DFT results

Compound & Space group & Functional & Result \\
\hline
Bi2O(SO4)2 & P-1 & DFT-r2SCAN & unit-cell volume 1069 Å³; number of atoms in the cell 78 \\
AlB5As6 & Amm2 & GFN1-xTB (tight binding) & unit-cell volume 418.3 Å³; number of atoms in the cell 24 \\
Mg2YCAs & P4mm & DFT-r2SCAN & unit-cell volume 93.52 Å³; number of formula units Z 1 \\
ZrTa3Si3Ge & Pm & PET-OMat-S (machine-learned potential) & unit cell volume 130.3 Å³; number of atoms in the cell 8; volume per atom 16.28 Å³ \\
Ti3NiS6 & R-3 & DFT-r2SCAN & unit cell volume (hexagonal axes) 507.5 Å³; number of atoms in the cell 30; volume per atom 16.92 Å³ \\
Ag2In2SeSTe2 & P1 & DFT-PBEsol & conventional cell volume (8 atoms) 231.9 Å³ \\
CoTcCl6 & R-3 & r2SCAN+U & volume of the conventional unit cell (hexagonal axes) 519.4 Å³; number of formula units Z 3 \\
HfN & P63/mmc & DFT-PBE & volume of the conventional unit cell 46.97 Å³; number of atoms in the cell 4 \\
SrTlO6I & P312 & PBEsol+D3 & unit cell volume 140.0 Å³; number of formula units Z 1 \\
K2Se2 & P-62m & r2SCAN+rVV10 & volume of the conventional unit cell (Z = 3) 405.1 Å³ \\
Ti4WGe3 & I4/mcm & DFT-r2SCAN & unit cell volume 502.3 Å³; number of formula units Z 4 \\
InBNP & P3m1 & LAK & volume of the conventional unit cell 57.20 Å³; number of atoms in the cell 4 \\
NaLi2H3I2ClBr3 & P1 & PET-OMat-S+D3(BJ) (machine-learned potential) & cell volume V (Z = 1) 311.4 Å³ \\
ZrPdNiGa & F-43m & SevenNet-0 (machine-learned potential) & unit-cell volume 251.2 Å³; number of atoms in the cell 16 \\
monoclinic HfO2 & P21/c & DFT-PBE & unit cell volume (Z = 4) 141.9 Å³ \\
PbSnS2 & R-3m & r2SCAN+rVV10 & volume of the unit cell (hexagonal axes, 12 atoms) 302.4 Å³ \\
SrSnH6 & Fm-3m & SevenNet-0 (machine-learned potential) & volume of the conventional unit cell (Z = 4) 579.5 Å³; volume per atom 18.11 Å³ \\
Ru4NiGe5 & C2/m & N12 & unit cell volume 267.3 Å³; number of formula units Z 2 \\
Ga3B2P3Sb2 & R3m & DFT-r2SCAN & unit cell volume (hexagonal axes, Z = 3) 587.6 Å³ \\
α-CsPbCl3 & - & DFT-r2SCAN & cell volume V (5 atoms) 180.4 Å³ \\
D019 WIr3 & - & DFT-r2SCAN & unit cell volume 115.5 Å³; number of formula units Z 2 \\
Ni2Cu3 & Immm & vdW-DF-C09 & cell volume (Z = 2) 109.0 Å³ \\
Au5Ga2Ge2 & C2/m & PET-OMAD-S (machine-learned potential) & unit cell volume (Z = 2) 346.6 Å³ \\
bcc Ta & - & DFT-r2SCAN & unit-cell volume (2 atoms) 36.18 Å³ \\